Computed values

When Rb2SrCeTe4 (No. 10) is calculated with r2SCAN+rVV10 shifted to the HSE06 gap, the refractive index n for 589 nm light polarised nearly normal to the b–c plane is 2.78, the principal index of refraction at λ = 589 nm with vibration direction 5° from c is 2.82 and the nb(589 nm) is 3.23.

When BaPd2O3 (No. 141) is calculated with r2SCAN shifted to the HSE06 gap, the ordinary-ray index of refraction at a wavelength of 589 nm is 2.38 and the refractive index for 589 nm light polarised parallel to the c-axis is 2.67.